First-principles data

ScNb0.65Ta0.35O4 [P2/c], random alloy / HSE06 / gaps to the conduction edge at other points (near k = (0.33, 0, 0.37)): 5.36 eV / gaps to the conduction edge at other points (near k = (0.44, 0, 0.47)): 5.38 eV / gaps to the conduction edge at other points (near k = (0.49, 0.5, 0.25)): 5.43 eV / gaps to the conduction edge at other points (near k = (0, 0.5, 0.33)): 5.45 eV / gaps to the conduction edge at other points (near k = (0.37, 0, 0.05)): 5.55 eV / gaps to the conduction edge at other points (near k = (0.49, 0.31, 0.03)): 5.59 eV
Cu2Zn0.25Mg0.75SiS4 [Pmn21], random alloy / HSE06 / gaps to the conduction edge at other points (near k = (0, 0, 0.4)): 3.23 eV / gaps to the conduction edge at other points (near k = (0, 0, 0.22)): 3.32 eV
Cu2ZnSn0.5Ge0.5S4 [I-4, tetragonal], disordered solid solution / HSE06 / gaps to the conduction edge at other points (zone-boundary point k = (0.5, 0.5, 0)): 1.86 eV
CuIn0.1Al0.9Te2 [I-42d, tetragonal], disordered solid solution / HSE06 / gaps to the conduction edge at other points (zone-boundary point k = (0.5, 0.5, 0)): 2.24 eV / gaps to the conduction edge at other points (near k = (0.06, 0, 1)): 2.38 eV
Hf0.125Zr0.875SiO4 [I41/amd], random alloy / HSE06 / gaps to the conduction edge at other points (zone-boundary point k = (0.5, 0.5, 0)): 6.54 eV / gaps to the conduction edge at other points (near k = (0.3, 0.3, 0.37)): 6.54 eV / gaps to the conduction edge at other points (near k = (0, 0, 0.16)): 6.75 eV